First-principles data

When Zr at the Nb position in Rb3KNb4N8 [P212121, orthorhombic] is calculated with r2SCAN, against HSE06's band edges, the acceptor transition level relative to the valence band maximum is 0.24 eV and the depth ΔE of the deepest defect level from the closer of Ec and Ev is 0.24 eV.
When N at the O position in Pt2O3Cl2 [I41, tetragonal] is calculated with r2SCAN, against HSE06's band edges, the acceptor transition level relative to the valence band maximum is 1.06 eV and the depth ΔE of the deepest defect level from the closer of Ec and Ev is 1.06 eV.